Formula, Space group, System, Functional, Remark, Result
intermetallic Y2Pt9Zn, "P4/mmm, tetragonal", -, r²SCAN, -, shear modulus 71.0 GPa; Young's modulus 190 GPa; Poisson ratio 0.34; density 16.9 g/cm³; hydrostatic bulk modulus 199 GPa; universal anisotropy index 0.34
intermetallic Sr2Zn3Ga4Sn, "P-4m2, tetragonal", -, r²SCAN, -, states at the Fermi level per eV per atom of its element (Sr 4d) 0.30; states at the Fermi level per eV per atom of its element (Zn 3d) 0.011; states at the Fermi level per eV per atom of its element (Ga 4s) 0.040; states at the Fermi level per eV per atom of its element (Ga 4p) 0.34; states at the Fermi level per eV per atom of its element (Sn 5s) 0.040; states at the Fermi level per eV per atom of its element (Sn 5p) 0.16
BaMgS2, Pmmn, at 600 K, r²SCAN+rVV10, -, frequency below which heat is carried in 100 nm grains (50%) 74 cm-1; frequency below which heat is carried in 100 nm grains (90%) 271 cm-1
Mg2Zn3S4Se, "Cm, monoclinic", -, MACE-MPA-0 (machine-learned potential), -, formation energy -1.02 eV per atom
CaMn2O4 marokite, -, -, r²SCAN+U, -, quadrupole coupling size (Mn) 33.2 MHz; highest NQR line (Mn) 9.25 MHz
KMgZnBO3Br2, R3, -, HSE, -, calculated band gap 5.55 eV
Ba2Ti4O9F2, C2/m, Ho on Ba's site, r²SCAN with HSE06 band edges, further charges may be stable, unpaired electrons outside 4f shells (charge +1) 0.00; unpaired electrons outside 4f shells (charge 0) 1
hafnium aluminum silicide (Hf2Al5Si), "P-4m2, tetragonal", -, r²SCAN, -, lowest plasma frequency of any direction 2.87 eV; highest plasma frequency of any direction 3.75 eV; plasma frequency along a 3.75 eV; plasma frequency along b 3.75 eV; plasma frequency along c 2.87 eV; root-mean-square Fermi velocity 6.72 10⁵ m/s
trigonal Si3N4(10-10)/cubic Fe(110), -, -, r²SCAN+rVV10, an idealized interface; this method failed its lab check, inverse interface capacitance with frozen ions -1.8 m²/F; added equivalent oxide thickness with frozen ions -0.6 Å
ScTiNO2, Imma, -, GGA-PBEsol, without LO-TO splitting, highest zone-center phonon frequency 786 cm⁻¹
potassium rhodium tin oxide (K2Rh2SnO6), "C2/m, monoclinic", -, r²SCAN, -, volume 14.1 Å³ per atom
indium gallium telluride (InGaTe3), "P2_1/c, monoclinic", "Sn_Ga center, 1 in 8", GGA-PBEsol, -, calculated gap between filled and empty levels 0.000 eV
Sc4PdInAl2, R-3m, -, r²SCAN, -, "electrons per atom (filled shells, In 5p) 2.4; band centre from the Fermi level (filled shells, In 5p) -2.96 eV; electrons per atom (filled shells, Al 3p) 2.5; band centre from the Fermi level (filled shells, Al 3p) -2.46 eV"
AgInW2O8, P2/c, Sr on Ag's site, r²SCAN with HSE06 band edges, further charges may be stable, transition level above valence band (+1/0) 2.80 eV; transition level below conduction band (+1/0) 0.72 eV
Ni5Nb(PO4)6, "R3, rhombohedral", -, HSE, -, calculated band gap 1.05 eV
cadmium beryllium telluride (Cd3BeTe4), "I-42m, tetragonal", mobile electrons, HSE06 + SOC, -, Seebeck coefficient at 600 K (doping 1e+18 per cm³) -326 μV/K; Seebeck coefficient at 600 K (doping 1e+19 per cm³) -148 μV/K; Seebeck coefficient at 600 K (doping 1e+20 per cm³) -57 μV/K
intermetallic WRh2Al, "I4/mmm, tetragonal", -, GGA-PBEsol, -, volume 14.1 Å³ per atom
RhCu4Zn, C2/m, -, r²SCAN, -, field gradient Vzz (Rh) -0.88 ×10²¹ V/m²; field gradient's asymmetry (Rh) 0.87; field gradient Vzz (Zn) -4.36 ×10²¹ V/m²; field gradient's asymmetry (Zn) 0.14; quadrupole coupling size (Zn) 12.8 MHz; highest NQR line (Zn) 3.84 MHz
intermetallic PtAgBi, "F-43m, cubic", -, r²SCAN, -, plasma frequency 6.14 eV; rms Fermi velocity 9.08 ×10⁵ m/s; resistivity times mean free path 11.9 ×10⁻¹⁶ Ω m²
Mn5Ir, Cmmm, -, r²SCAN + SOC, -, "orbital moments (spins along a, Ir) 0.025 μB"
HgIn4P4S, "R3m, rhombohedral", -, r²SCAN+rVV10, -, highest phonon frequency 343 cm-1; highest longitudinal phonon frequency at gamma 342 cm-1; mean phonon frequency 195 cm-1; Debye temperature of the mean phonon frequency 374 K; widest phonon gap 44 cm-1; zero point energy 36.2 meV/atom
C6H12N2O4, P21, -, r²SCAN+rVV10, -, nearest neighbours (H–O) 1.00 Å; nearest neighbours (H–N) 1.02 Å; nearest neighbours (C–H) 1.09 Å; nearest neighbours (C–O) 1.24 Å
Zn3CoFe8O16, P-4m2, at 300 K, r²SCAN+U, -, median free path (heat carriers) 200 nm; median speed (heat carriers) 3.7 km/s; median lifetime (heat carriers) 37 ps
potassium lead uranium chloride (KPb2UCl8), "P2/m, monoclinic", -, HSE, -, calculated band gap 2.12 eV
Bi(HSeO3)(SeO3), "Cc, monoclinic", Sn_Bi center, HSE, -, transition level above valence band (+1/-1) 2.60 eV; transition level below conduction band (+1/-1) 2.27 eV
zirconium titanium telluride (ZrTiTe4), "P2/m, monoclinic", -, r²SCAN+rVV10, -, width of the hyperbolic range of photon energy 0.00 eV; chroma C* 8; lightness L* 63; redness a* 8; yellowness b* -3; least plasma energy over polarisations 1.61 eV
strontium hafnium titanium oxide (Sr3HfTiO7), "I4mm, tetragonal", -, SevenNet-0 (machine-learned potential), -, volume 14.2 Å³ per atom
silver zinc gallium telluride (AgZnGaTe3), "Cm, monoclinic", -, r²SCAN and r²SCAN+rVV10, -, highest polar longitudinal frequency 232 cm-1
Ca2InSbAs, "P2_1/m, monoclinic", -, r²SCAN+rVV10, -, bulk modulus 50 GPa
trigonal Se, "P3_121, trigonal", mobile electrons, r²SCAN + SOC, "The undoped crystal's own electrons and holes change the coefficient by 10 μV/K or more up to 10¹⁸ per cm³ at 900 K, and the second set's often at heavier doping and lower temperature too. Those values hang on the gap, and on giving electrons and holes the same relaxation time. r2SCAN usually makes a gap too narrow. HSE06 gives these bands a gap of 1.54 eV", Seebeck coefficient at 300 K (doping 1e+18 per cm³) -371 μV/K; Seebeck coefficient at 300 K (doping 1e+19 per cm³) -185 μV/K; Seebeck coefficient at 300 K (doping 1e+20 per cm³) -63 μV/K; Seebeck coefficient at 300 K (doping 1e+21 per cm³) -48 μV/K
Mg3ZrAu2, Pmc21, -, r²SCAN, -, unscreened plasma energy of free electrons 3.50 eV; least unscreened plasma energy over polarisations 3.02 eV; lowest plasmon 12.09 eV; plasmonic quality −ε1/ε2 at 633 nm 0.42; sunlight absorbed by an opaque piece 32 %; daylight through a 10 nm film 22 %
sodium cadmium selenide (NaCdSe), "P-1, triclinic", -, r²SCAN+rVV10 shifted to the HSE06 gap, -, calculated onset above band gap 0.32 eV; onset of direct absorption at 10 per μm 2.78 eV; direct absorption at 589 nm 2.4 per μm; efficiency of an ideal solar cell 0.5 μm thick by direct absorption 17.9 %